TaCsN2 (I-42d) by DFT (PBEsol) -> unit-cell volume 333.8 Å³, number of formula units Z 4, volume per atom 20.86 Å³